First-principles data

crystal; symmetry; theory; direction-averaged CLTE at 300 K (full QHA with r2SCAN) [ppm/°C]; degree of cancellation of the positive thermal expansivity contribution by negative-γ phonon modes at T = 300 K (r2SCAN meta-GGA) [%]; tensile modulus × squared mean CLTE (300 K, r2SCAN) [J/(m³ K²)]
cubic RaInO3; Pm-3m, No. 221; r2SCAN meta-GGA; 14.7; 0.00; 19.5